At the r2SCAN level, Zn2GaSiAs4 (I-42m) shows an average volume per atom of 22 A^3/atom.